Computed values

| Compound | Symmetry | Case | Method | Remark | Distance from sulfur to the furthest atom in its first coordination sphere [Å] | Mean ε_trans [%] |
|---|---|---|---|---|---|---|
| FeC2N2S2 | No. 12 | uniaxial [100] strain of +0.75% | r2SCAN+rVV10 | not the ground state | 1.643 | -0.185 |